Compound & Symmetry & System & Theory & Remark & Result \\
\hline
marcasite-type OsP2 & Pnnm, No. 58 & - & r2SCAN & - & stiffness matrix element C44 120 GPa; stiffness matrix element C55 218 GPa; stiffness matrix element C66 199 GPa \\
wurtzite-stannite Ag2HgSnSe4 & - & Sb substitutional on Sn, in the growth that favours it most & r2SCAN+rVV10 with HSE06 band edges & further charges may be stable & defect formation energy at mid-gap 0.39 eV \\